Computed values

crystal & symmetry & theory & magnetic moment per formula unit [μB] \\
\hline
LaY2BiTa2O12 & P2/c & r²SCAN & 0.00 \\
KBe4P3 & P4/mmm, no. 123 & r2SCAN+rVV10 & 0.00 \\